Simulation summary

r²SCAN+rVV10 with HSE06 band edges predicts that a Cr-on-Cu substitution (CrCu) in Al2Cu2Te3Se (C2, monoclinic) has a PL FWHM (300 K, electron capture, initial charge +1) of 0.19 eV.

HSE06 predicts that an O interstitial (O_i) in GeTa2O6 (Cc, monoclinic) has a charge-state transition level (0/2+) referenced to the VBM of 1.18 eV, a charge-state transition level (0/2+) under the CBM of 2.12 eV, a charge-state transition level (2−/0) referenced to the VBM of 2.34 eV and a charge-state transition level (2−/0) under the CBM of 0.96 eV.

r²SCAN+U+rVV10 gives MnHgTlCl5 (C2/c, monoclinic) a net spin moment of 0.00 μ_B/atom.

r2SCAN predicts that Bi substituting for Sn in CaGa2Sn (Pnma) (1 in 8) (remark: doubtful) has an average DOS within approximately ±0.4 eV of the Fermi level of 0.253 states/eV per atom.

PBE+D3 predicts that Fe2P (P-62m) has an enthalpy of formation of -0.56 eV per atom. Experimentally, it has a formation enthalpy of -163 kJ/mol (298 K).

WC predicts that antifluorite Mg2Ge has a softest optical mode frequency at q = 0 (negative if unstable) of 212.8 1/cm.

PBEsol gives AlCu2Sr(11-24) surface (P63/mmc, hexagonal) a workfunction of 3.38 eV.

r2SCAN predicts that AlYTeO6 (P-31c, trigonal) (remark: without LO-TO splitting) has a top zone-centre optical mode of 790 1/cm.

r2SCAN predicts that Nb6Mg3O11 (P-3m1, trigonal) has a heat capacity per unit mass at 300 K of 0.476 kJ/(kg K).

r2SCAN gives K2LaPrO4 (P2/m) an enthalpy of formation of -2.83 eV per atom.

r2SCAN predicts that CrPbIO6 (P312, trigonal) has a ΔE_hull of 62 meV per atom, an atomisation energy per atom of 3.93 eV per atom, a mass density of 6.40 g cm⁻³ and a formation energy per atom including spin-orbit coupling of -1.141 eV per atom.

r2SCAN gives ordered Nb0.5Ta0.5Mo2 (Cmmm, orthorhombic) an enthalpy of formation of -0.15 eV per atom.

r2SCAN gives NbTi2B4 (Imm2, orthorhombic) a rigidity modulus of 224 GPa and a Young's modulus (Y) of 518 GPa.

r2SCAN gives MgAg3Ga7 (P3m1) an enthalpy of formation of 0.04 eV per atom.

r2SCAN gives PtPd3V2 (Pmm2, orthorhombic) a V 3d PDOS at EF (states/eV/V atom) of 1.01, a Pd 4d PDOS at EF (states/eV/Pd atom) of 0.25 and a Pt 5d PDOS at EF (states/eV/Pt atom) of 0.24.

LDA predicts that CdGa4P4S (R3m) (remark: doubtful: it includes the strain energy of another functional's geometry) has an enthalpy of formation of -0.45 eV per atom.

r2SCAN gives Pd5SrP3 (Cmcm, orthorhombic) an EFG Vzz (Sr) of 2.06 ×10²¹ V/m², a quadrupole asymmetry parameter for strontium of 0.31, a magnitude of the Sr quadrupole coupling constant of 15.2 MHz and a max. NQR freq. (Sr) of 2.52 MHz.

optPBE-vdW predicts that NbAlBa2O6 (Fm-3m, cubic) has a softest optical mode frequency at q = 0 (negative if unstable) of 134.4 1/cm.

r2SCAN gives KLi2BO3 (Pnma) a ΔE_hull of 0.0 meV per atom, an atomisation energy per atom of 5.00 eV per atom and a mass density of 2.28 g cm⁻³. Experiment gives it a density of 2.25 g/cm³ (single crystal, calculated from the measured cell, X-ray diffraction).

r2SCAN gives Fe7Pd9 (I4/mmm) (remark: not the ground state) an average volume per atom of 14.1 Å³ per atom.

r2SCAN predicts that IrTa4C2 (Cmcm, orthorhombic) has a Ta–C nearest-neighbor distance of 2.19 angstrom and a Ta–Ir nearest-neighbor distance of 2.60 angstrom.

r2SCAN gives CuIr3Y4 (P4/mmm, tetragonal) an average volume per atom of 20.1 Å³ per atom.

r²SCAN+rVV10 with HSE06 band edges predicts that Sr2Ta2O7(010) (Cmcm)/OsP2(101) (Pnnm) has a VBO (Sr2Ta2O7 − OsP2) of -3.63 eV and a CBO (Sr2Ta2O7 − OsP2) of -0.65 eV.

r2SCAN predicts that La4Sr3O9 (Cc, monoclinic) has an average QTAIM charge of Sr of 1.57 e, an average QTAIM charge of La of 2.04 e and an average QTAIM charge of O of -1.43 e.

HSE06 predicts that CuInS2(110) (I-42d)/CuCl(110) (F-43m) (remark: this method missed its lab check) has a VBO (CuInS2 − CuCl) of -0.16 eV and a CBO (CuInS2 − CuCl) of -1.32 eV.

r²SCAN+rVV10 gives C18H10F2N2O4 (P21/c, monoclinic) a H–O nearest-neighbor distance of 1.03 angstrom, a C–H nearest-neighbor distance of 1.08 angstrom, a C–O nearest-neighbor distance of 1.23 angstrom, a C–F nearest-neighbor distance of 1.34 angstrom and a C–N nearest-neighbor distance of 1.34 angstrom.

r2SCAN predicts that Er3Si5 on AlGaN2(0001) has an interfacial energy σ of 0.46 J/m2.

r2SCAN predicts that Ba4SrPu3O12 (Im-3m) has a DOS at the Fermi level (SOC included) of 0.68 per eV per atom.

r²SCAN with HSE06 band edges gives a N-on-P substitution (NP) in SrP3 (C2/m, monoclinic) (Wyckoff 8j, (x, y, z) = (0.15, 0.25, 0.99), defect E_f minimized over growth conditions) a formation energy with the Fermi level at midgap of 1.58 eV.

r2SCAN gives MnAcBaS4 (Cmcm, orthorhombic) a Mn–S nearest-neighbor distance of 2.35 angstrom, an Ac–S nearest-neighbor distance of 2.99 angstrom and a Ba–S nearest-neighbor distance of 3.06 angstrom.

HSE06 predicts that TiZnLa2O6(001) surface (P21/c, monoclinic) (outermost layer a half-occupied layer of La2O2, subsurface 2 O, ZnTi, 2 O, La2O2 and 2 O, from the bulk band edges) has a VBM depth below vacuum of 4.73 eV.

r2SCAN gives AgAsO4 (C2/c) (at 600 K) a cubic force at classical thermal amplitudes (% of harmonic) of 22, a percentage contribution of four-phonon processes to the scattering of heat-carrying phonons of 28 and a tunnelling contribution as a percentage of thermal conductivity of 11.